[r2SCAN+U+rVV10 shifted to the HSE06 gap] orthorhombic Rb2VIBr5 in Imm2, orthorhombic: a-axis refractive index at 589 nm = 2.88, refractive index for 589 nm light polarised parallel to the b-axis = 2.22, refractive index at 589 nm for light polarized along c = 2.35
[HSE06] rhombohedral Y2Te3 in R-3m, rhombohedral, V_Y defect: transition level ε(2-/1+) measured from the VBM = 0.79 eV, transition level ε(2-/1+) measured down from the CBM = 0.72 eV, transition level ε(3-/2-) measured from the VBM = 0.92 eV, transition level ε(3-/2-) measured down from the CBM = 0.59 eV
[r²SCAN] monoclinic TiMnTe4 in C2/m, monoclinic: electronic density of states near the Fermi level (within about 0.2 eV) = 0.402 states/eV per atom, spin polarization near the Fermi level = 56.83 %, maximum local spin moment = 3.694 μ_B
[PBEsol] tetragonal Ti4C5 in I4/m, tetragonal: electronic density of states near the Fermi level (within about 0.2 eV) = 0.377 states/eV per atom
[M05-2X] tetragonal CaGa2SiN4 in I-42m, tetragonal: computed band gap Eg = 6.36 eV
[r2SCAN+U] triclinic Ni2Ti3V(PO4)6 in P1, triclinic: relative change in magnetic moment per unit volumetric strain, (dM/M)/(dV/V) = 0.04, modulus of hydrostatic compression = 143 GPa
[r²SCAN] HfNbSb in Pmmn: average interband ε₂ between 800 and 2500 nm = 39
[HSE06] rhombohedral NaHoS2 in R-3m, rhombohedral, conduction electrons: peak relaxation-time-normalized power factor at 300 K = 12 ×10¹⁰ W/(m K² s), peak relaxation-time-normalized power factor at 600 K = 34 ×10¹⁰ W/(m K² s), peak relaxation-time-normalized power factor at 900 K = 61 ×10¹⁰ W/(m K² s)
[r²SCAN] monoclinic Nb2Te in C2/m, monoclinic: single-crystal elastic constant C44 = 63.3 GPa, single-crystal elastic constant C55 = 4.9 GPa, single-crystal elastic constant C66 = 63.8 GPa, single-crystal elastic constant C15 = -21.6 GPa, single-crystal elastic constant C25 = 10.0 GPa, single-crystal elastic constant C35 = -20.8 GPa
[r2SCAN with spin–orbit coupling] RbNaAsS3 in C2/m: spin-orbit-induced spin splitting in the valence band = 0.00 meV, VB spin-splitting coefficient α = 0.00 eV Å, spin-orbit-induced spin splitting in the conduction band = 0.00 meV, conduction-band spin-splitting coefficient α = 0.00 eV Å
[r2SCAN+rVV10 with HSE06 band edges] L12 VRh3 (110)/spinel MgSc2S4 (110) (remark: this method failed a lab check: a barrier's change between two metals on one substrate): ΦBn = 0.30 eV, ΦBp = 2.31 eV
[r2SCAN with HSE06 band edges] 6H-SiC (0001) contacted by Rh2Sn (remark: this method failed its lab check): ΦBn = 0.98 eV, ΦBp = 1.93 eV
[r2SCAN+rVV10] layered perovskite Ca3Ti2O7 (100) with a cubic ScPt (110) overlayer: shortest interatomic distance across the interface = 1.97 angstrom, interface dipole (ID) = 2.11 eV
[r2SCAN shifted to the HSE06 gap] tetragonal CdO in I4/mcm, tetragonal: computed energy difference ΔE (absorption onset minus band gap) = 0.92 eV, threshold energy for direct absorption of 10 per micrometer = 2.77 eV, absorption coefficient at 589 nm from direct transitions = 4.2 per μm, ideal solar conversion efficiency of a 0.5 micron thick PV cell without phonon-assisted absorption = 10.2 %
[r²SCAN] rhombohedral LiY3Tl4 in R-3m, rhombohedral: density of states at the Fermi energy including spin-orbit interaction = 0.38 per eV per atom
[r²SCAN] tetragonal HfAu (001) in P4/nmm, tetragonal, Au termination above Hf: direction-averaged surface stress (tensile positive) = 3.0 N/m
[r²SCAN] Mg6IrZn5 in P2/m: Ir 5d partial density of states at the Fermi level per eV per Ir atom = 0.34, Zn 3d partial density of states at the Fermi level per eV per Zn atom = 0.004
[r²SCAN] rhombohedral ordered ZnS0.4Te0.6 in R3m, rhombohedral: harmonic average of the effective mass of holes over crystal directions = 0.278 mₑ
[r²SCAN] tetragonal BaSr11Al4O16F4 in P422, tetragonal: max. EO coefficient rij = 0.19 pm/V, maximum n³r = 1.10 pm/V, highest n³r normalized by the relative permittivity in the field direction = 0.06 pm/V
[r2SCAN+rVV10] stannite Cu2HgSnSe4 in I-42m, tetragonal: elongation ratio of the Wulff shape = 1, flatness of the equilibrium crystal habit = 1.18, fractional area of the dominant set of symmetry-equivalent faces on the Wulff polyhedron = 31 %, area-weighted mean surface energy from the Wulff construction = 0.49 J/m², energy of formation of a 5 nm nanocrystal = -0.226 eV/atom, equilibrium morphology sphericity = 0.95
[LDA] trigonal SrPt2Si in P3212, trigonal: electronic density of states near the Fermi level (within about 0.4 eV) = 0.380 states/eV per atom
[r²SCAN] tetragonal Ni4ZnAl3 (110) in P4/mmm, tetragonal, film thickness 4.0 Å: surface energy = 1.82 J/m²
[r2SCAN with HSE06 band edges] orthorhombic CsOH in Pnma, orthorhombic, Li_i defect, in the growth environment that most promotes this defect: formation energy at the VBM for charge state +1 = -2.34 eV
[r2SCAN+U] orthorhombic MgFeTi4O10 in Amm2, orthorhombic: vibrational Helmholtz free energy at 50 K = 72 meV per atom, vibrational Helmholtz free energy at 100 K = 71 meV per atom, vibrational Helmholtz free energy at 200 K = 64 meV per atom, vibrational Helmholtz free energy at 298 K = 51 meV per atom, vibrational Helmholtz free energy at 600 K = -26 meV per atom, vibrational Helmholtz free energy at 1000 K = -183 meV per atom
[r2SCAN+rVV10] La4AuBr5 in C2/m: average interband ε₂ between 800 and 2500 nm = 8.3
[r²SCAN] hexagonal HfTiSn in P63/mmc, hexagonal: plasma energy = 1.27 eV, square root of the mean-square Fermi velocity = 2.90 ×10⁵ m/s, ρ·λ = 97.4 ×10⁻¹⁶ Ω m², ωp,min = 1.00 eV, maximum Drude plasma frequency = 1.70 eV, electrical resistivity times electron mean free path (ρ·λ) for transport along the best axis = 58.4 ×10⁻¹⁶ Ω m²
[r²SCAN] monoclinic AgPS3 in C2/m, monoclinic: Δa/a0 in percent at a ΔV/V0 of 1% = 0.64, percent change in lattice parameter b per 1% change in volume = 0.32, axial strain εc (%) at a volume strain of 1% = 0.66
[r²SCAN] orthorhombic Mg6Pd5Zn in Immm, orthorhombic: unscreened Drude ħω_p = 6.61 eV, minimum Drude plasma frequency over polarization directions = 6.29 eV, ħω of the lowest plasmon = 12.01 eV, −Re(ε)/Im(ε) at a wavelength of 633 nm = 1.8, opaque-surface solar absorptance α_sol = 20 %, daylight transmittance of a 10 nm film = 44 %
[HSEsol, of the electrons alone, at long wavelengths] tetragonal HgBe3Te4 in I-42m, tetragonal: birefringence δ = 0.066, real part of the refractive index = 2.808
[r2SCAN+U] hexagonal Sr5Cr3O12Cl in P63, hexagonal: E_above_hull = 0.0 meV per atom, D_calc = 4.20 g cm⁻³
[LDA] SnBrI in Pnma, +1% biaxial strain in the (001) plane: CBM effective mass = 0.40 mₑ
[r²SCAN] tetragonal CaY3Pd12 in P4/mmm, tetragonal: wavelength at the reflectance minimum = 650 nm, dip reflectance = 41 %